At the PET-OMat-S (machine-learned potential) level, nickel silver gold selenide (Ni<sub>2</sub>AgAuSe<sub>8</sub>) (C2/m) shows a cell volume per atom of 21.7 Å³/atom.

According to r2SCAN+D4, LiB<sub>20</sub>N<sub>20</sub> (P2/m) has a cell volume per atom of 8.5 Å³/atom.

At the r2SCAN meta-GGA level, Al3PSb2 (P3m1) (+0.8% uniaxial strain along [0001]) shows a cell volume per atom of 26.5 Å³/atom.

According to DFT (PBEsol), lithium mercury bismuth fluoride (LiHgBiF<sub>6</sub>) (P3) has a cell volume per atom of 12.2 Å³/atom.

At the r2SCAN+U+rVV10 level, RbKNiBr4 (P21/m) shows a cell volume per atom of 32.5 Å³/atom.

At the r2SCAN meta-GGA level, Sc2Cu6Al (P-3m1) shows a cell volume per atom of 14.4 Å³/atom.

According to PET-OMAD-S (machine-learned potential), intermetallic W<sub>3</sub>Zn<sub>2</sub>CdGa<sub>6</sub> (Fmmm) has a cell volume per atom of 15.0 Å³/atom.

At the r2SCAN+U level, CuCa<sub>2</sub>TeO<sub>6</sub> (P-1) shows a cell volume per atom of 11.9 Å³/atom.